DFT results

SmRh3C (Pm-3m)
functional: r²SCAN
E_hull: 0.0 meV/atom
Fermi-level density of states: 0.12 per eV per atom
unenhanced Sommerfeld coefficient γ: 1.40 mJ/(mol K²)
theoretical density: 10.71 g cm⁻³